tetragonal Ir2 Pd1 Zr1 (space group P4/mmm) was studied in r2SCAN meta-GGA, where its energy of formation equals -0.75 eV/atom.

tetragonal Al2 P1 Sb1 (space group I-42d) was studied in r²SCAN+rVV10, where its lattice thermal conductivity along a at 300 K by the Boltzmann equation in r2SCAN equals 32.77 W/(m K), its lattice thermal conductivity along b at 300 K by the Boltzmann equation in r2SCAN equals 32.77 W/(m K), its lattice thermal conductivity along c at 300 K by the Boltzmann equation in r2SCAN equals 30.23 W/(m K), its free path beyond which half of the heat is carried at 300 K by the Boltzmann equation in r2SCAN equals 543.0 nm, its mean lattice thermal conductivity with one isotope of each element at 300 K by the Boltzmann equation in r2SCAN equals 32.31 W/(m K) and its share of the heat-carrying phonons' scattering that is by four-phonon collisions at 300 K by the Boltzmann equation in r2SCAN equals 7.0 %.

Within diffusion Monte Carlo on cohesion (with LDA's fixed nodes, against r²SCAN+rVV10), B4AsP3 (space group P-43m) is found to have a correction by diffusion Monte Carlo to the cohesive energy of -0.20 eV per atom.

orthorhombic Ba2 O4 Th1 (space group Pbam) was studied in r2SCAN meta-GGA, where its volume equals 19.3 Å³/atom.

MgNi2P (space group Pnma) was studied in r2SCAN meta-GGA, where its energy of formation equals -0.58 eV/atom.

Within r²SCAN+U, CuCo2O4 (space group Imma) is found to have a rms displacement at 298 K (Cu, a) of 0.060 Å, a rms displacement at 298 K (Cu, b) of 0.058 Å, a rms displacement at 298 K (Cu, c) of 0.058 Å, a rms displacement at 298 K (Co, a) of 0.059 Å, a rms displacement at 298 K (Co, b) of 0.061 Å and a rms displacement at 298 K (Co, c) of 0.059 Å.

Within r2SCAN meta-GGA, hexagonal Ir1 Mg2 Sn1 (space group P6_3/mmc) is found to have a states at the Fermi level of 0.37 per eV per atom.

tetragonal V3Ga (vanadium-gallium) (space group P4/mmm) was studied in r2SCAN meta-GGA, where its absorption of a small sphere in water (400 to 700 nm) equals 11 μm²/μm³ and its absorption of a small sphere in water (700 to 1350 nm) equals 3.5 μm²/μm³.

NaYTe4O10 (space group P42/nbc) was studied in r²SCAN + SOC, where its r2SCAN gap with the coupling equals 3.69 eV.

Within MS-B86bl, AuCu4In2Sn (space group Pmm2) (remark: doubtful: it includes the strain energy of another functional's geometry) is found to have an energy of formation of 0.04 eV/atom.

Within G0W0 from r²SCAN, tetragonal I1 P1 Zn2 (space group I-42d) is found to have a calculated band gap by G0W0 of 3.07 eV.

Conduction electrons in rhombohedral holmium oxide fluoride was studied in HSE06 hybrid DFT, where its Seebeck coefficient at 600 K (doping 1e+18 per cm³) equals -720 μV/K, its Seebeck coefficient at 600 K (doping 1e+19 per cm³) equals -522 μV/K, its Seebeck coefficient at 600 K (doping 1e+20 per cm³) equals -323 μV/K and its Seebeck coefficient at 600 K (doping 1e+21 per cm³) equals -129 μV/K.

Within r2SCAN meta-GGA, hexagonal HfGe2 (hafnium digermanide) (space group P6_222) is found to have a colour CIELAB (L*) of 82, a colour CIELAB (a*) of 2, a colour CIELAB (b*) of -1 and a colour CIELAB (C*) of 2.

Within r2SCAN meta-GGA, hexagonal Hf5 Sn4 (space group P6_3/mcm) is found to have a resistivity times mean free path along worst axis of 31.6 ×10⁻¹⁶ Ω m².

Within r²SCAN shifted to the HSE06 gap, PbAsO2Cl (space group P212121) is found to have a refractive index at long wavelengths of 2.07, an electronic permittivity of 4.29, a refractive index at 589 nm of 2.14, a birefringence at long wavelengths of 0.035, a birefringence at 589 nm of 0.038 and a Abbe number of 23.

Within HSE06 hybrid DFT, triclinic C4 Ge1 Pb2 Si2 Sn1 (space group P1) is found to have a lowest optical phonon at the zone centre (negative if imaginary) of 91.79 cm⁻¹.